PdSe (P42/mbc), P on Se's site, site 8g at 0.4 0.9 0.25, in the growth that favours it most; r²SCAN with HSE06 band edges (remark: further charges may be stable); formation energy at the VBM for charge state -1: 1.50 eV
BiCuOSe (P4/nmm), CB electrons; r²SCAN with spin–orbit coupling (remark: The undoped crystal's own electrons and holes change the coefficient by 10 μV/K or more up to 10¹⁸ per cm³ at 300 K, up to 10¹⁹ at 600 K and up to 10²⁰ at 900 K, and the second set's often at heavier doping and lower temperature too. Those values hang on the gap, and on giving electrons and holes the same relaxation time. r2SCAN usually makes a gap too narrow. HSE06 gives these bands a gap of 0.72 eV); S (900 K, doping 1e+18 cm⁻³): -117 uV/K; S (900 K, doping 1e+19 cm⁻³): -133 uV/K; S (900 K, doping 1e+20 cm⁻³): -166 uV/K
NaTl (Cmcm); DFT-r2SCAN; worst-axis resistivity scaling figure of merit ρ0 × λ: 39.5 ×10⁻¹⁶ Ω m²
KSrVSe₄ (P2₁/m); r²SCAN+rVV10 shifted to the HSE06 gap; calculated onset energy in excess of the band gap Eg: 0.32 eV; photon energy at which the direct absorption coefficient reaches 10 μm⁻¹: 2.24 eV; optical absorption coefficient for vertical transitions at a wavelength of 589 nm: 0.41 per μm; ideal solar cell efficiency for a 0.5 μm thick absorber with direct absorption only: 17.1 %